Calculated properties

Crystal & Symmetry & System & Method & Remark & Result \\
\hline
Ga6GeAs4Se5 & #44 & wavelength: 580, thickness: 500, diameter: 5, bias: 0, gap: HSE06, bands: semilocal & AMSET (on r²SCAN's bands) & - & electron mobility in the photodiode 588.1 cm2/V·s; hole mobility in the photodiode 69.5 cm2/V·s \\
Ho6Ni2Ga & #71 & - & r2SCAN meta-GGA & - & spectral reflectance R(λ) at 450 nm 50 %; spectral reflectance R(λ) at 550 nm 55 %; spectral reflectance R(λ) at 633 nm 57 %; spectral reflectance R(λ) at 650 nm 58 % \\
CeZnSiH & P3m1 & - & r2SCAN meta-GGA & - & atomic volume 16.5 Å³ per atom \\
ordered Al1.5Ga0.5CO & #42 & -0.8% uniaxial strain parallel to [010] & HISS & - & calculated band gap 2.46 eV \\
Ti3AlC2(0001) [P63/mmc] on Cu(111) [Fm-3m] & - & - & r²SCAN+rVV10 & - & work of separation (WoS) 4.29 J/m^2; shortest interfacial contact distance 2.50 Å; interfacial contact potential -0.0924 eV \\
BaAgAs & #187 & - & r²SCAN+rVV10 shifted to the HSE06 gap & - & calculated blueshift of the absorption onset from the bandgap 0.20 eV; photon energy at which the direct absorption coefficient reaches 10 μm⁻¹ 1.92 eV; α_direct at λ = 589 nm 16 per μm; ideal PCE at 0.5 μm absorber thickness (direct transitions only) 13.2 % \\
Bi7Sb3 & #160 & - & r²SCAN+rVV10 & - & Bader volume averaged over Bi sites 34.3 Å3; Bader volume averaged over Sb sites 33.9 Å3 \\
ScPtNiCu & #47 & - & r2SCAN meta-GGA & - & calculated band gap 0.00 eV \\
Sc2FePtC & #123 & - & r2SCAN meta-GGA & - & mean Bader charge on scandium atoms 1.69 e; mean Bader charge on iron atoms 0.30 e; mean Bader charge on platinum atoms -1.85 e; mean Bader charge on carbon atoms -1.83 e \\
AgSb & Cmcm & - & r2SCAN meta-GGA & - & DOS within ~0.2 eV of E_F 0.450 states/eV per atom; mean Fermi velocity ⟨v_F⟩ 9.674 10⁵ m/s \\
In4Al2PSb5 & #156 & - & PET-OMAD-S (machine-learned potential) & - & atomic volume 31.0 Å³ per atom \\
Rb2Mg(SeO4)2·6H2O & P21/c & - & r2SCAN meta-GGA & - & mean Bader charge on rubidium atoms 0.90 e; mean Bader charge on magnesium atoms 1.78 e; mean Bader charge on hydrogen atoms 0.64 e; mean Bader charge on selenium atoms 2.95 e; mean Bader charge on oxygen atoms -1.22 e \\
CuAlGeTe4 & #82 & hole carriers & HSE06 + spin-orbit coupling & - & S at carrier concentration 1e+18 cm⁻³ and T = 600 K 509 μV K⁻¹; S at carrier concentration 1e+19 cm⁻³ and T = 600 K 332 μV K⁻¹; S at carrier concentration 1e+20 cm⁻³ and T = 600 K 178 μV K⁻¹; S at carrier concentration 1e+21 cm⁻³ and T = 600 K 74 μV K⁻¹ \\
amorphous Si60C40 (ρ = 2.569 g/cm³) & - & - & r²SCAN with HSE06's shift & a learned potential made the glass; this method failed a lab check: refractive index & n (λ = 633 nm) 3.292 \\
EuTcO3 & #62 & - & HSE06 hybrid DFT & - & atomic volume 12.3 Å³ per atom \\
MgHfZr2N4 & P2/m & - & HSE06 hybrid DFT & - & calculated band gap 0.00 eV \\